Simulation summary

| Crystal | Symmetry | Case | Functional | τ_ideal on (001) along [100] [GPa] | γ at τ_max [%] |
|---|---|---|---|---|---|
| Sc2WCoOs4B2 | P4/mbm | plane: (0 0 1), along: 1 0 0 | r²SCAN | 30.1 | 25 |